Computed values

We ran r2SCAN on BaCaRu₂Si₂ (P4mm, No. 99) and found that its E above hull is 23 meV atom⁻¹, its E_coh is 4.99 eV per atom, its electronic DOS g(EF) is 0.49 per eV per atom, its Sommerfeld parameter γ from the bare DOS at EF is 6.96 mJ/(mol K²) and its ρ_calc is 5.15 g/cm^3.